compound, symmetry, system, theory, azimuthally averaged tensile surface stress [N/m]
antimony(III) selenide (Sb2Se3), "Fdd2, No. 43", "(100) surface plane, Sb-terminated, with Se beneath", r2SCAN+rVV10, -0.4
Pd, Fm-3m, "(111) surface, ending in Pd over Pd", DFT (r2SCAN), 2.4
CrTi2S6, "C2/m, No. 12", "(40-1) surface plane, S-terminated, with Ti beneath", r2SCAN+rVV10, -0.4
Sr3MnN3, "P63/m, No. 176", "(0001) surface plane, Sr3MnN3-terminated, with Sr3MnN3 beneath", DFT (r2SCAN), 0.6
pyrite-type manganese ditelluride, -, "(210) surface plane, terminated by half a layer of Mn, with Te beneath", r2SCAN+rVV10, 0.8
Yb2Ge, "Pnma, No. 62", "(001) surface plane, Yb-terminated, with Ge beneath", DFT (r2SCAN), 1.2
1T'-tantalum(IV) telluride, "C2/m, No. 12", "(40-1) surface plane, Te-terminated, with Te, TaTe and Ta beneath", r2SCAN+rVV10, 0.4
MgBeS2, "I-42d, No. 122", "(101) surface plane, terminated by half a layer of S, with Mg beneath", DFT (r2SCAN), 0.3
PrCuIn, P-62m, "(10-10) surface, ending in Pr over Cu", DFT (r2SCAN), 0.8
Ca3Si2P4, "P21/c, No. 14", "(010) surface plane, Ca2P-terminated, with P beneath", DFT (r2SCAN), 0.8
LaI, P63/mmc, "(10-10) surface, ending in I over 2 La", r2SCAN+rVV10, 0.2
Tl3B3S10, "P-1, No. 2", "(011) surface plane, Tl-terminated, with Tl and TlS2 beneath", DFT (r2SCAN), 0.2
Ag2HgSiTe4, "I-42m, No. 121", "(001) surface plane, terminated by half a layer of Ag, with 2 Te beneath", r2SCAN+rVV10, 0.3
Nb10Si6C, P-31m, "(0001) surface, ending in half a plane of Nb over Nb3Si3", DFT (r2SCAN), 2.3